First-principles data

tetragonal GaRhWO6 (P42nm); r2SCANh; volume of the conventional unit cell 188.8 Å³; number of atoms in the cell 18
trigonal CrMoCl6 (P-31m); DFT-HSE06; volume of the conventional unit cell (Z = 1) 253.8 Å³
hexagonal LaPdP (P63/mmc); AM05; volume of the conventional unit cell 122.1 Å³; number of atoms in the cell 6
orthorhombic SrCd6Zn2Ag2 (Amm2); DFT-PBEsol; volume of the conventional unit cell 462.9 Å³; number of formula units Z 2
Ba3HfZr2O9 (Cmmm); DFT-r2SCAN; volume of the conventional unit cell 442.0 Å³; number of formula units Z 2
Pd5SnP (P4/mmm); DFT-r2SCAN; volume of the conventional unit cell (7 atoms) 109.2 Å³
anatase-type TaON; DFT-r2SCAN; volume of the conventional unit cell (12 atoms) 157.3 Å³
triclinic C6H8B2O4 (P-1); r2SCAN+D3(BJ); volume of the conventional unit cell (20 atoms) 174.2 Å³
hexagonal Ba5Bi3 (P63/mcm); PET-OMAD-S (machine-learned potential); volume of the conventional unit cell 693.7 Å³; number of atoms in the cell 16
rhombohedral Ti4Ir2Co (R-3m); DFT-r2SCAN; volume of the conventional unit cell (hexagonal axes, 21 atoms) 334.1 Å³; volume per atom 15.91 Å³
face-centered cubic Cu; DFT-PBE; volume of the conventional unit cell 47.97 Å³; number of atoms in the cell 4
rhombohedral NaTaO3 (R-3); DFT-r2SCAN; volume of the conventional unit cell (hexagonal axes, 30 atoms) 384.6 Å³; volume per atom 12.82 Å³
cubic ScAgCuSi (F-43m); HSEsol; volume of the conventional unit cell (16 atoms) 244.2 Å³
rhombohedral Th3PuO8 (R-3m); r2SCAN+U; volume of the conventional unit cell (hexagonal axes) 514.4 Å³; number of formula units Z 3
monoclinic K3RbSn2As4 (Cm); MACE-MPA-0 (machine-learned potential); volume of the conventional unit cell 707.0 Å³; number of atoms in the cell 20
orthorhombic NbMo2Ir (Ama2); DFT-r2SCAN; volume of the conventional unit cell 254.0 Å³; number of formula units Z 4
tetragonal O (P42/mnm); rVV10 (remark: doubtful: two programs disagree under rVV10); volume of the conventional unit cell 66.87 Å³; number of atoms in the cell 4
Cu2O (Pn-3m); DFT-PBE; volume of the conventional unit cell (6 atoms) 79.25 Å³; volume per atom 13.21 Å³
monoclinic SbP3Se6 (P21/m); r2SCAN+D3(BJ); volume of the conventional unit cell (Z = 2) 487.5 Å³
BaAg2GeSSe3 (P1); DFT-PBEsol; volume of the conventional unit cell 200.9 Å³; number of formula units Z 1
orthorhombic ScCoSiC (Pmc21); DFT-r2SCAN; volume of the conventional unit cell (24 atoms) 326.5 Å³
tetragonal Al4PBiSb2 (P-4m2); DFT-HSE06; volume of the conventional unit cell 219.6 Å³; number of atoms in the cell 8
RuN2 (Pnnm); DFT-HSE06; volume of the conventional unit cell (Z = 2) 52.82 Å³
Ti2CuAl2 (R3m); EAM (force field); volume of the conventional unit cell (hexagonal axes, 15 atoms) 245.8 Å³